DFT results

Q: What does r2SCAN+rVV10 give for K2TcI6 (space group P21/c, No. 14)?
A: The rms displacement along one axis at 0 K (K) is 0.075 Å, the rms displacement along one axis at 0 K (Tc) is 0.043 Å and the rms displacement along one axis at 0 K (I) is 0.050 Å.

Q: What does r2SCAN give for MgZn7O8 (space group Cm, No. 8)?
A: The rms displacement along one axis at 0 K (Mg) is 0.050 Å, the rms displacement along one axis at 0 K (Zn) is 0.043 Å and the rms displacement along one axis at 0 K (O) is 0.054 Å.

Q: What does r2SCAN give for α-MnAs?
A: The rms displacement along one axis at 0 K (Mn) is 0.045 Å and the rms displacement along one axis at 0 K (As) is 0.042 Å.

Task: estimate the r2SCAN result for La2ScInO6 (space group P21/c, No. 14).
Answer: rms displacement along one axis at 0 K (La) 0.034 Å, rms displacement along one axis at 0 K (Sc) 0.039 Å, rms displacement along one axis at 0 K (In) 0.031 Å and rms displacement along one axis at 0 K (O) 0.059 Å

Q: What does r2SCAN give for perovskite NaMgF3 (space group Pnma, No. 62)?
A: The rms displacement along one axis at 0 K (Na) is 0.067 Å, the rms displacement along one axis at 0 K (Mg) is 0.049 Å and the rms displacement along one axis at 0 K (F) is 0.063 Å.

Q: What does r2SCAN give for CdZn3Se4 (space group P-43m, No. 215)?
A: The rms displacement along one axis at 0 K (Cd) is 0.045 Å, the rms displacement along one axis at 0 K (Zn) is 0.049 Å and the rms displacement along one axis at 0 K (Se) is 0.043 Å.

Task: estimate the r2SCAN+U result for BaCo2Si2O7 (space group C2/c).
Answer: rms displacement along one axis at 0 K (Ba) 0.039 Å, rms displacement along one axis at 0 K (Co) 0.044 Å, rms displacement along one axis at 0 K (Si) 0.043 Å and rms displacement along one axis at 0 K (O) 0.060 Å

Task: estimate the r2SCAN+U result for Ga4V2O9 (space group P-3c1, No. 165).
Answer: rms displacement along one axis at 0 K (Ga) 0.036 Å, rms displacement along one axis at 0 K (V) 0.037 Å and rms displacement along one axis at 0 K (O) 0.052 Å

Q: What does r2SCAN+rVV10 give for Bi2SeS2 (space group R-3m, No. 166)?
A: The rms displacement along one axis at 0 K (Bi) is 0.037 Å, the rms displacement along one axis at 0 K (Se) is 0.046 Å and the rms displacement along one axis at 0 K (S) is 0.056 Å.

Task: estimate the r2SCAN result for CdSiAsP (space group Cc, No. 9).
Answer: rms displacement along one axis at 0 K (Cd) 0.044 Å, rms displacement along one axis at 0 K (Si) 0.049 Å, rms displacement along one axis at 0 K (As) 0.041 Å and rms displacement along one axis at 0 K (P) 0.049 Å

Task: estimate the r2SCAN+rVV10 result for C16H10CdN6S2 (space group P-1, No. 2).
Answer: rms displacement along one axis at 0 K (Cd) 0.047 Å, rms displacement along one axis at 0 K (C) 0.065 Å, rms displacement along one axis at 0 K (N) 0.072 Å, rms displacement along one axis at 0 K (H) 0.136 Å and rms displacement along one axis at 0 K (S) 0.067 Å